Calculated properties

[r²SCAN+rVV10] LiC12 (P6/mmm): conventional cell volume = 110.1 Å³, number of formula units Z = 1
[DFT (r2SCAN)] orthorhombic KNbO3: conventional cell volume (Z = 2) = 130.1 Å³, volume per atom = 13.01 Å³